DFT results

Formula & Functional & E$_{rel}$ (start = 0) [eV] \\
\hline
Si: the Si(001) surface with 3 O and 2 Si added, structure 21d0ca & PBEsol & -2.82 \\